DFT (r2SCAN) run on monoclinic BaBi2B4O10 [P21/c], (0 0 1) face, O termination above BO3, BiO, BaBi, O, B, 2 B, O, O, 2 O, 2 O, O, O, 2 B, B, O and BaBi2O finished: outer atoms move out from slab middle (O) = 0.04 Å
DFT (r2SCAN) run on Heusler Ni2NbGa [Fm-3m], (1 1 1) face, half a plane of Ga termination above Ni finished: outer atoms move out from slab middle (Ga) = -0.27 Å
DFT (r2SCAN) run on NaPTeO5 [P-1], (10-1) surface, ending in Na over O finished: outer atoms move out from slab middle (Na) = -0.41 Å
r²SCAN+rVV10 run on KNH2 [P21/m], (001) surface, ending in 2 H over N finished: outer atoms move out from slab middle (H) = 0.01 Å